First-principles data

When Zn6P5 (space group R-3c) is calculated with r²SCAN, the energy above the convex hull is 98 meV atom⁻¹, the atomization energy per atom is 2.53 eV per atom, the total density of states (TDOS) at EF is 0.40 per eV per atom, the unrenormalized Sommerfeld coefficient γ0 is 10.4 mJ/(mol K²) and the mass density is 4.82 g/cm3.
We ran r²SCAN on Ru4Zr3Sc (space group No. 47) and found that its energy above the convex hull is 1 meV atom⁻¹, its atomization energy per atom is 6.52 eV per atom, its total density of states (TDOS) at EF is 0.25 per eV per atom, its unrenormalized Sommerfeld coefficient γ0 is 4.72 mJ/(mol K²) and its mass density is 8.78 g/cm3.
We ran r²SCAN on CrRhGa2 (space group Fm-3m) and found that its energy above the convex hull is 37 meV atom⁻¹, its atomization energy per atom is 4.06 eV per atom, its total density of states (TDOS) at EF is 0.47 per eV per atom, its unrenormalized Sommerfeld coefficient γ0 is 4.44 mJ/(mol K²) and its mass density is 8.76 g/cm3.
We ran r²SCAN on TmPtIn (space group P-62m) (remark: 4f levels left out) and found that its energy above the convex hull is 0.0 meV atom⁻¹, its total density of states (TDOS) at EF is 0.73 per eV per atom, its unrenormalized Sommerfeld coefficient γ0 is 5.13 mJ/(mol K²), its mass density is 12.65 g/cm3 and its E_form (SOC) is -1.131 eV per atom.
We ran r²SCAN on Sc3PtN (space group Pm-3m) and found that its energy above the convex hull is 93 meV atom⁻¹, its atomization energy per atom is 5.92 eV per atom, its total density of states (TDOS) at EF is 0.60 per eV per atom, its unrenormalized Sommerfeld coefficient γ0 is 7.10 mJ/(mol K²), its mass density is 6.96 g/cm3 and its E_form (SOC) is -1.409 eV per atom.
We ran r²SCAN on Nb3Ti3GeSi2 (space group No. 189) and found that its energy above the convex hull is 19 meV atom⁻¹, its atomization energy per atom is 5.86 eV per atom, its total density of states (TDOS) at EF is 0.61 per eV per atom, its unrenormalized Sommerfeld coefficient γ0 is 12.96 mJ/(mol K²) and its mass density is 6.33 g/cm3.
We ran r²SCAN on MnScGe (space group No. 62) and found that its energy above the convex hull is 0.0 meV atom⁻¹, its atomization energy per atom is 4.40 eV per atom, its total density of states (TDOS) at EF is 0.64 per eV per atom, its unrenormalized Sommerfeld coefficient γ0 is 4.53 mJ/(mol K²) and its mass density is 5.49 g/cm3.
When TaRh3Sr8O16 (space group No. 82) is calculated with r²SCAN, the energy above the convex hull is 2 meV atom⁻¹, the atomization energy per atom is 5.53 eV per atom, the total density of states (TDOS) at EF is 0.24 per eV per atom, the unrenormalized Sommerfeld coefficient γ0 is 15.4 mJ/(mol K²), the mass density is 6.17 g/cm3 and the E_form (SOC) is -2.529 eV per atom.
When Ga4Rh2Ca3 (space group No. 12) is calculated with r²SCAN, the energy above the convex hull is 61 meV atom⁻¹, the atomization energy per atom is 3.81 eV per atom, the total density of states (TDOS) at EF is 0.39 per eV per atom, the unrenormalized Sommerfeld coefficient γ0 is 8.28 mJ/(mol K²) and the mass density is 5.32 g/cm3.
We ran r²SCAN on ZnAg5Pd6 (space group No. 65) and found that its energy above the convex hull is 38 meV atom⁻¹, its atomization energy per atom is 3.51 eV per atom, its total density of states (TDOS) at EF is 0.39 per eV per atom, its unrenormalized Sommerfeld coefficient γ0 is 11.0 mJ/(mol K²) and its mass density is 10.94 g/cm3.
We ran r²SCAN on Sr2Rh6P5 (space group I4/mmm) and found that its energy above the convex hull is 33 meV atom⁻¹, its atomization energy per atom is 5.10 eV per atom, its total density of states (TDOS) at EF is 0.40 per eV per atom, its unrenormalized Sommerfeld coefficient γ0 is 12.2 mJ/(mol K²) and its mass density is 6.96 g/cm3.
When Ga4Ta5 (space group No. 193) is calculated with r²SCAN, the energy above the convex hull is 34 meV atom⁻¹, the atomization energy per atom is 5.99 eV per atom, the total density of states (TDOS) at EF is 0.28 per eV per atom, the unrenormalized Sommerfeld coefficient γ0 is 5.94 mJ/(mol K²), the mass density is 13.38 g/cm3 and the E_form (SOC) is -0.320 eV per atom.